{"formula": "CaGdIr₂H₄", "sg": "No. 38", "xc": "r²SCAN", "remark": "the magnetic order is undecided", "total magnetic moment per formula unit [μB]": 0.00}